Simulation summary

Formula  Symmetry  System  Theory  Remark  Result
melt-quenched amorphous 76.5ZnO–23.5Al2O3 (mol%)  -  -  r2SCAN+rVV10  a learned potential made the glass  harmonic lattice specific heat CV at 100 K 0.245 J/(g K); harmonic lattice specific heat CV at 150 K 0.359 J/(g K); harmonic lattice specific heat CV at 200 K 0.451 J/(g K); harmonic lattice specific heat CV at 250 K 0.522 J/(g K); harmonic lattice specific heat CV at 300 K 0.575 J/(g K); harmonic lattice specific heat CV at 400 K 0.646 J/(g K)
Sc5TiZn6 (1 0 0) surface  Cmmm  Sc5TiZn6-terminated, with Sc5TiZn6 beneath  r²SCAN  -  work function Φ 3.87 eV
Ti2NiPd  P4mm  -  PET-OMat-S (machine-learned potential)  -  G_VRH 50.10 GPa; polycrystalline Young's modulus (Hill) 133.4 GPa; C11 163.7 GPa; C12 111.3 GPa; C13 110.2 GPa; C33 199.4 GPa
Sc4IrPt2  R-3m  -  r²SCAN  -  ρλ product along the least favorable axis 21.6 ×10⁻¹⁶ Ω m²